SnHgEuS4 (Ama2, no. 40) by PBEsol+U → centre of the most intense infrared absorption band 150 1/cm, I_IR of the strongest band 331 km/mol, total intensity of the IR-active modes 2054 km/mol, highest polar LO phonon frequency 381 1/cm
SbSiTe3 (R-3, no. 148) by r²SCAN+rVV10 and r²SCAN → centre of the most intense infrared absorption band 86 1/cm, I_IR of the strongest band 804 km/mol, total intensity of the IR-active modes 1976 km/mol, highest polar LO phonon frequency 352 1/cm
Pt2BaS3 (P4_12_12, no. 92) by r²SCAN → centre of the most intense infrared absorption band 331 1/cm, I_IR of the strongest band 149 km/mol, total intensity of the IR-active modes 757 km/mol, highest polar LO phonon frequency 427 1/cm
CaY3Ti4O12 (P1) by r²SCAN+U and HSE06 → centre of the most intense infrared absorption band 343 1/cm, I_IR of the strongest band 2244 km/mol, total intensity of the IR-active modes 23082 km/mol, highest polar LO phonon frequency 722 1/cm
alpha-HoSF by r²SCAN → centre of the most intense infrared absorption band 198 1/cm, I_IR of the strongest band 537 km/mol, total intensity of the IR-active modes 1212 km/mol, highest polar LO phonon frequency 430 1/cm
CdHgMg2Se4 (I-42m, no. 121) by r²SCAN+rVV10 and r²SCAN → centre of the most intense infrared absorption band 283 1/cm, I_IR of the strongest band 689 km/mol, total intensity of the IR-active modes 1808 km/mol, highest polar LO phonon frequency 317 1/cm
CoCuYBaO5 (P4mm, no. 99) by r²SCAN+U and HSE06 → centre of the most intense infrared absorption band 334 1/cm, I_IR of the strongest band 1644 km/mol, total intensity of the IR-active modes 6517 km/mol, highest polar LO phonon frequency 666 1/cm
ZrLa2CaO6 (R-3, no. 148) by r²SCAN → centre of the most intense infrared absorption band 324 1/cm, I_IR of the strongest band 4938 km/mol, total intensity of the IR-active modes 10319 km/mol, highest polar LO phonon frequency 639 1/cm
alpha-titanium nitride bromide (Pmmn, no. 59) by r²SCAN+rVV10 and r²SCAN → centre of the most intense infrared absorption band 407 1/cm, I_IR of the strongest band 3469 km/mol, total intensity of the IR-active modes 7039 km/mol, highest polar LO phonon frequency 735 1/cm
BaMoO4 (barium molybdate) (I4_1/amd, no. 141) by r²SCAN → centre of the most intense infrared absorption band 825 1/cm, I_IR of the strongest band 1870 km/mol, total intensity of the IR-active modes 3539 km/mol, highest polar LO phonon frequency 926 1/cm
AlInMgO4 (P4_122, no. 91) by r²SCAN → centre of the most intense infrared absorption band 423 1/cm, I_IR of the strongest band 1023 km/mol, total intensity of the IR-active modes 4899 km/mol, highest polar LO phonon frequency 762 1/cm
VInMg2N4 (Pmn2_1, no. 31) by r²SCAN → centre of the most intense infrared absorption band 653 1/cm, I_IR of the strongest band 2863 km/mol, total intensity of the IR-active modes 9369 km/mol, highest polar LO phonon frequency 841 1/cm
CaSr2P4 (Fdd2, no. 43) by r²SCAN+rVV10 and r²SCAN → centre of the most intense infrared absorption band 228 1/cm, I_IR of the strongest band 614 km/mol, total intensity of the IR-active modes 2421 km/mol, highest polar LO phonon frequency 411 1/cm
HfSr2S4 (Pbam, no. 55) by r²SCAN+rVV10 and r²SCAN → centre of the most intense infrared absorption band 144 1/cm, I_IR of the strongest band 883 km/mol, total intensity of the IR-active modes 3282 km/mol, highest polar LO phonon frequency 344 1/cm
chalcopyrite InAlAs2 (I-42d) by r²SCAN+rVV10 and r²SCAN → centre of the most intense infrared absorption band 348 1/cm, I_IR of the strongest band 523 km/mol, total intensity of the IR-active modes 1120 km/mol, highest polar LO phonon frequency 376 1/cm
Sn2PdBa3O9 (P-3m1, no. 164) by r²SCAN → centre of the most intense infrared absorption band 609 1/cm, I_IR of the strongest band 4039 km/mol, total intensity of the IR-active modes 15260 km/mol, highest polar LO phonon frequency 758 1/cm